optB86b-vdW run on Co1 H6 Rb3 (space group No. 225), ε_biax = +2.4% in the (111) plane finished: volume = 16 Å³/atom